crystal	space group	method	result
Sr2AgZnF8	P-1	HSE	calculated minimum vertical gap between the valence and conduction bands 3.71 eV
Na2V(SO4)F3	#2	HSE	calculated minimum vertical gap between the valence and conduction bands 3.60 eV
AgAl3As2Se2	P-4m2	GW (G₀W₀@r2SCAN)	calculated minimum vertical gap between the valence and conduction bands 2.42 eV; Z(VBM) 0.78; quasiparticle renormalization factor Z at the CBM 0.80; calculated band gap including spin-orbit coupling 2.37 eV; calculated minimum direct band gap with spin-orbit coupling 2.37 eV
CsInGa2Cl8	#147	HSE	calculated minimum vertical gap between the valence and conduction bands 4.48 eV; calculated band gap including spin-orbit coupling 4.47 eV
InCrO3	#161	HSE	calculated minimum vertical gap between the valence and conduction bands 3.70 eV; calculated band gap including spin-orbit coupling 3.55 eV
BaSrAuP	#216	HSE	calculated minimum vertical gap between the valence and conduction bands 1.33 eV
C20H20Cl2N4PtS4	#2	r2SCAN+rVV10	calculated minimum vertical gap between the valence and conduction bands 2.33 eV; calculated band gap including spin-orbit coupling 2.25 eV
NaCu2NiCl6	#2	HSE	calculated minimum vertical gap between the valence and conduction bands 0.14 eV